Calculated properties

Ca2CdSnCl8 (P2/m, #10) | r²SCAN+rVV10 | energy above the convex hull: 35 meV per atom | atomisation energy per atom: 3.67 eV per atom | calculated density: 3.02 g/cm3 | ΔHf (incl. SOC): -2.027 eV per atom